Computed values

[r²SCAN+rVV10] GaAlN2 (Pmc21): unit-cell volume (8 atoms) = 86.64 Å³
[GGA-PBEsol] RaSr2PdO5 (Immm): unit cell volume = 275.4 Å³, number of formula units Z = 2, volume per atom = 15.30 Å³
[PBE+D3(BJ)] Cu2Sb2Se5 (P-3m1): unit cell volume (Z = 1) = 191.5 Å³
[r²SCAN] Ga3Ni2 (P-3m1): cell volume (Z = 1) = 67.91 Å³
[r²SCAN] BaNb6O16 (Amm2): unit cell volume (Z = 2) = 606.7 Å³
[r²SCAN] RbAlO2 (Fd-3m): unit cell volume = 516.8 Å³, number of formula units Z = 8
[GGA-PBEsol] K2NaUCl6 (Fm-3m): volume of the conventional unit cell (Z = 4) = 1239 Å³
[SevenNet-l3i5 (machine-learned potential)] BaNiZnAs2 (I-4m2): cell volume V = 214.1 Å³, number of formula units Z = 2, volume per atom = 21.41 Å³
[GGA-PBE] Sr2TiPbO6 (P4/mmm): cell volume (Z = 1) = 139.9 Å³
[MACE-MPA-0 (machine-learned potential)] Re8CrFeSi6 (I-42m): cell volume V = 417.9 Å³, number of formula units Z = 2
[r²SCAN] Th3Hg2C (Cmmm): unit cell volume (12 atoms) = 302.6 Å³
[r²SCAN] Ag2ZnNiO4 (C2/c): unit cell volume (32 atoms) = 371.8 Å³, volume per atom = 11.62 Å³
[rVV10] As2Sb2Te2Se (P21/m): unit cell volume = 409.5 Å³, number of formula units Z = 2
[r²SCAN] Nb4Mo3Pt (Pmmm): cell volume V (Z = 1) = 133.5 Å³
[PET-OMat-S (machine-learned potential)] Ca2Zn3Al (P6_3/mmc): cell volume (Z = 2) = 245.3 Å³, volume per atom = 20.44 Å³
[MACE-MPA-0 (machine-learned potential)] Mg2Mn3O8 (C2/m): volume of the unit cell (26 atoms) = 280.8 Å³, volume per atom = 10.80 Å³
[GGA-PBE] Au3CuI4 (R-3m): unit cell volume (hexagonal axes) = 638.5 Å³, number of atoms in the cell = 24
[DFT-LDA] AlB3P4 (P-43m): unit cell volume = 107.8 Å³, number of atoms in the cell = 8
[GGA-PBEsol] In3SeS (P2/m): volume of the unit cell (Z = 2) = 249.1 Å³
[r²SCAN] TlYI4 (P-1): unit-cell volume (Z = 2) = 539.6 Å³
[r²SCAN] B2 MgY (Pm-3m): unit cell volume = 55.50 Å³, number of formula units Z = 1, volume per atom = 27.75 Å³
[optB88-vdW] SrIr3B2 (P6/mmm): cell volume V (6 atoms) = 84.23 Å³
[r²SCAN] AgAu2O4 (Cmmm): unit cell volume (14 atoms) = 218.7 Å³
[HISS] LiNi2Au9 (P-3m1): cell volume V = 191.2 Å³, number of atoms in the cell = 12